Calculated properties

- CaCo2O4 (Pnma): DFT-r2SCAN mass per unit volume 5.66 g/cc, decomposition energy (negative if stable) 33 meV atom⁻¹, cohesive energy 5.16 eV/atom
- SnTiBa2O6 (No. 225): DFT-r2SCAN mass per unit volume 6.66 g/cc, decomposition energy (negative if stable) -2 meV atom⁻¹, cohesive energy 5.84 eV/atom
- Fe2Ni3 (C2/m): DFT-r2SCAN mass per unit volume 8.62 g/cc, decomposition energy (negative if stable) 41 meV atom⁻¹, cohesive energy 4.73 eV/atom, DOS at the Fermi level 0.66 per eV per atom
- non-crystalline Al2O3-SiO2-HfO2 (30.7 mol% Al2O3 and 26.1 mol% HfO2, balance SiO2): r²SCAN+rVV10 (remark: a learned potential made the glass) mass density ρm 4.291 g/cc, Young's modulus (Y) 111.447 GPa, average cation CN 4.667, mean bond distance 1.835 Å, energy of formation ΔEf -3.201 eV/atom